DFT results

DFT-r2SCAN gives Nb2MnRu [Fm-3m] an electrons per atom (filled shells, Nb 4d) of 4.2, a band centre from the Fermi level (filled shells, Nb 4d) of -2.98 eV, an electrons per atom (filled shells, Mn 3d) of 5.9, a band centre from the Fermi level (filled shells, Mn 3d) of -1.88 eV, an electrons per atom (filled shells, Ru 4d) of 7.2 and a band centre from the Fermi level (filled shells, Ru 4d) of -3.55 eV.